## orthorhombic VRuRh4 (space group Cmmm), ruthenium-99 Mössbauer spectra
r2SCAN results
δ(Ru) relative to metallic Ru: 0.04 mm/s
eQV_zz(Ru): -0.23 mm/s
EFG tensor eigenvalue Vzz for Ru: -2.96 ×10²¹ V/m²
Ru-site field-gradient asymmetry parameter: 0.28

## delafossite silver indium oxide, F_{O} defect
r²SCAN with HSE06 band edges results
remark: further charges may be stable
charge-state transition level (+1/0) referenced to the VBM: 1.56 eV
charge-state transition level (+1/0) under the CBM: 0.06 eV

## Ba2Zn4InSi3 (space group P-4m2)
r2SCAN results
average Bader volume of Ba: 25.2 Å³
average Bader volume of Zn: 17.2 Å³
average Bader volume of In: 24.2 Å³
average Bader volume of Si: 24.2 Å³

## fluorite CdF2 (space group Fm-3m), -2.25% uniaxial strain along [111], other dimensions held
rev-vdW-DF2 results
energy difference ΔE with respect to the unstrained lattice: 4.789 meV per atom
σ_uniaxial (tensile > 0): -3.250 GPa